Calculations on Rb3Sc3ZrSe8 (R-3m) with r2SCAN+rVV10 shifted to the HSE06 gap yield an ordinary refractive index at 589 nm of 3.00 and a n (E ∥ c, λ = 589 nm) of 2.48. Calculations on PaFe2PbO8 (I-4m2, tetragonal) with r2SCAN+U yield a N(E_F) including spin-orbit coupling of 0.31 per eV per atom. With r2SCAN, we obtain for Al2Ge2O7 (C2/c, monoclinic) a second-order elastic constant C46 of -1.3 GPa. Calculations on SnHg3S4 (I-42m) with PBEsol yield a volume of 27.2 Å³/atom. Calculations on CrPbK2Cl6 (P-1, triclinic) with r2SCAN+U+rVV10 yield a m*_DOS (electrons) of 6.7 m₀, an effective density of states at the conduction band edge at 300 K of 4.4e+20 cm^-3, an energy offset of the next same-spin conduction band of 1.29 eV, a hole mass of 4.1 m₀, a m*_DOS,h of 4.0 m₀ and a valence-band effective DOS at 300 K of 2e+20 cm^-3. Calculations on Hg6S5Se (P3m1, trigonal) with PET-MAD-S 1.6 (machine-learned potential) yield a lowest ω_opt(Γ) (< 0 if imaginary) of 14.89 cm^-1. Calculations on amorphous In60Zn33Al7 oxide with r2SCAN (remark: a learned potential made the glass) yield a static relative permittivity of 13.971. With r2SCAN, we obtain for a neutral missing oxygen atom in perovskite ZnGeO3 (Pnma, orthorhombic) (8d (0.19, 0.56, 0.68), O-rich chemical potentials) a defect formation energy (no ionic relaxation) of 5.02 eV and a total magnetic moment change ΔM of 0.0 Bohr magnetons. Calculations on Pd4Sb (P-1, triclinic) with r2SCAN yield a main component V_zz of the EFG tensor at Sb of 5.40 ×10²¹ V/m², an antimony electric field gradient (EFG) asymmetry parameter of 0.63, a magnitude of the Sb quadrupole coupling constant of 70.9 MHz and a highest Sb NQR frequency of 19.9 MHz. With HSE06 + spin-orbit coupling, we obtain for holes in Sr2PtTeO6 (C2/m) a thermoelectric power at 300 K and a carrier density of 1e+18 cm⁻³ of 699 uV/K, a thermoelectric power at 300 K and a carrier density of 1e+19 cm⁻³ of 500 uV/K, a thermoelectric power at 300 K and a carrier density of 1e+20 cm⁻³ of 302 uV/K and a thermoelectric power at 300 K and a carrier density of 1e+21 cm⁻³ of 112 uV/K. With r2SCAN shifted to the HSE06 gap, we obtain for YF3 (Cmcm, orthorhombic) a real part of the refractive index for E ∥ a at 589 nm of 1.60, a b-axis refractive index at 589 nm of 1.55 and a n (E ∥ c, λ = 589 nm) of 1.58. In the lab, YF3 (Pnma) shows a refractive index of 1.46 (at 2500 nm). Calculations on electrons in the conduction band of AlZn2AgS4 (I-42m, tetragonal) with HSE06 + spin-orbit coupling yield a thermoelectric power at 900 K and a carrier density of 1e+18 cm⁻³ of -445 uV/K, a thermoelectric power at 900 K and a carrier density of 1e+19 cm⁻³ of -252 uV/K and a thermoelectric power at 900 K and a carrier density of 1e+20 cm⁻³ of -95 uV/K. Calculations on SnIrCoTi (F-43m, cubic) with r2SCAN yield a mean Co spin magnetic moment including the spin polarization it induces of 2 Bohr magnetons. With r2SCAN, we obtain for Ba3Ir4Sn4 (I-43m) a ρ(300 K) of 79.0 micro-ohm cm. Calculations on MoTaAs2 (P-3m1, trigonal) with PBEsol yield a computed band gap E_g of 0.00 eV. Calculations on amorphous Ge24As15S32Te29 with r2SCAN+rVV10 (remark: a learned potential made the glass; its conductivities tend to be high) yield a k_min(300 K) in the Cahill-Pohl model of 0.30 W m-1 K-1, a Cahill-Pohl minimum thermal conductivity at high temperature of 0.31 W m-1 K-1, a longitudinal sound velocity v_l of 2.53 km s⁻¹ and a transverse sound velocity v_t of 1.39 km s⁻¹.